| Compound | Symmetry | System | Functional | Result | measured |
|---|---|---|---|---|---|
| MgZn3Se4 | I-42m | temperature: 300, grain: 1 | Boltzmann equation in the hybrid HSE06 | average lattice thermal conductivity at 300 K from the Boltzmann transport equation (HSE06) 12.90 W/m-K; LTC in the most thermally resistive direction at 300 K from the phonon Boltzmann equation at the HSE06 level 12.89 W/m-K; HSE06 Boltzmann-transport lattice thermal conductivity anisotropy (highest/lowest direction) at 300 K 1.00; average fractional linewidth Γ/ω at T = 300 K from the HSE06 phonon BTE 0.80 %; wave-like tunneling fraction of κL at 300 K from the Boltzmann transport equation with HSE06 1.00 %; direction-averaged κL for 1 nm grains at 300 K from the HSE06 phonon BTE 0.450 W/m-K | - |
| Be₃Se₂S | Cmc2₁ | temperature: 300 | Boltzmann equation in the hybrid HSE06 | average lattice thermal conductivity at 300 K from the Boltzmann transport equation (HSE06) 48.46 W/m-K; LTC in the most thermally resistive direction at 300 K from the phonon Boltzmann equation at the HSE06 level 46.34 W/m-K; HSE06 Boltzmann-transport lattice thermal conductivity anisotropy (highest/lowest direction) at 300 K 1.09; average fractional linewidth Γ/ω at T = 300 K from the HSE06 phonon BTE 0.26 %; wave-like tunneling fraction of κL at 300 K from the Boltzmann transport equation with HSE06 0.17 % | - |
| Ga₄GeSb₂Te | I4̄2m | temperature: 300, grain: 1 | Boltzmann equation in the hybrid HSE06 | average lattice thermal conductivity at 300 K from the Boltzmann transport equation (HSE06) 12.97 W/m-K; LTC in the most thermally resistive direction at 300 K from the phonon Boltzmann equation at the HSE06 level 12.00 W/m-K; HSE06 Boltzmann-transport lattice thermal conductivity anisotropy (highest/lowest direction) at 300 K 1.12; average fractional linewidth Γ/ω at T = 300 K from the HSE06 phonon BTE 0.73 %; wave-like tunneling fraction of κL at 300 K from the Boltzmann transport equation with HSE06 0.70 %; direction-averaged κL for 1 nm grains at 300 K from the HSE06 phonon BTE 0.461 W/m-K | - |
| Al2Si2O7 | P-1 | temperature: 300 | Boltzmann equation in the hybrid HSE06 | average lattice thermal conductivity at 300 K from the Boltzmann transport equation (HSE06) 24.93 W/m-K; LTC in the most thermally resistive direction at 300 K from the phonon Boltzmann equation at the HSE06 level 21.28 W/m-K; HSE06 Boltzmann-transport lattice thermal conductivity anisotropy (highest/lowest direction) at 300 K 1.28; average fractional linewidth Γ/ω at T = 300 K from the HSE06 phonon BTE 0.99 %; wave-like tunneling fraction of κL at 300 K from the Boltzmann transport equation with HSE06 1.57 % | - |
| alpha-aluminum(III) oxide | - | temperature: 300 | Boltzmann equation in the hybrid HSE06 | average lattice thermal conductivity at 300 K from the Boltzmann transport equation (HSE06) 36.28 W/m-K; lowest principal lattice thermal conductivity κ_lat at T = 300 K with the HSE06 hybrid functional 35.1 W/m-K; HSE06 Boltzmann-transport lattice thermal conductivity anisotropy (highest/lowest direction) at 300 K 1.10; average fractional linewidth Γ/ω at T = 300 K from the HSE06 phonon BTE 0.73 %; wave-like tunneling fraction of κL at 300 K from the Boltzmann transport equation with HSE06 1.69 % | thermal conductivity 40 W/(m K) (corundum) |